Calculated properties

| Crystal | Symmetry | Functional | Result |
|---|---|---|---|
| Tl3ScC3 | P63/mmc, hexagonal | r2SCAN | lowest optical phonon at the zone centre (negative if imaginary) -179.5 cm⁻¹ |
| Zn2PbBaF8 | I-4, tetragonal | r²SCAN shifted to the HSE06 gap with spin–orbit coupling | onset of direct absorption at 1 per μm 6.22 eV; calculated onset above band gap 0.01 eV; onset of direct absorption at 10 per μm 6.30 eV; direct absorption at 589 nm 0.00 per μm; efficiency of an ideal solar cell 0.5 μm thick by direct absorption 0.0 % |